Calculated properties

With r2SCAN, we obtain for CoAuZn₅ (P4/mmm) a unit cell volume of 103.0 Å³ and a number of atoms in the cell of 7.
Calculations on Y4AuZn (P4/mmm) with HSE06 yield a unit cell volume of 163.6 Å³ and a number of atoms in the cell of 6.
With LDA, we obtain for TlGaO₂Cl₂ (C2/c) a unit cell volume (Z = 4) of 427.3 Å³ and a volume per atom of 17.81 Å³.
Calculations on inverse perovskite Ba₃PbO with r2SCAN+rVV10 yield a unit cell volume (5 atoms) of 162.2 Å³.
With r2SCAN+D3(BJ), we obtain for Sc₂Si₄O₁₁ (P-1) a unit cell volume of 242.7 Å³ and a number of atoms in the cell of 17.
With r2SCAN, we obtain for V₆W₅Mo (Immm) a unit cell volume of 345.2 Å³, a number of atoms in the cell of 24 and a volume per atom of 14.38 Å³.
Calculations on TiNbC2 (P4/mmm) with r2SCAN yield a unit cell volume (4 atoms) of 42.92 Å³ and a volume per atom of 10.73 Å³.
With LDA, we obtain for Mn₃PtAs (P-4m2) a unit cell volume of 80.99 Å³ and a number of atoms in the cell of 5.
With r2SCAN+rVV10, we obtain for HI (P-42₁c) a unit cell volume of 453.1 Å³, a number of formula units Z of 8 and a volume per atom of 28.32 Å³.
Calculations on AuAg (Pm-3m) with PET-OMat-S (machine-learned potential) yield a unit cell volume of 35.93 Å³, a number of atoms in the cell of 2 and a volume per atom of 17.97 Å³.
With r2SCAN+U+rVV10, we obtain for AgMnBr₄ (P2₁/c) a unit cell volume of 322.1 Å³, a number of atoms in the cell of 12 and a volume per atom of 26.84 Å³.
With SCAN+rVV10, we obtain for Pd₂AgGa (P4/mmm) a unit cell volume of 59.43 Å³ and a number of formula units Z of 1.
With r2SCAN+U, we obtain for MgNi2O4 (P4122) a unit cell volume (28 atoms) of 277.8 Å³.
Calculations on Cs2BaTlSb2 (Pmc21) with r2SCAN+rVV10 yield a unit cell volume of 488.0 Å³ and a number of atoms in the cell of 12.
With PET-OMat-S (machine-learned potential), we obtain for Li₂MgNi₃H₉ (P-3m1) a unit cell volume (Z = 1) of 105.0 Å³ and a volume per atom of 6.999 Å³.
With PBE, we obtain for Si₂C (P-3m1) a unit cell volume (6 atoms) of 92.46 Å³.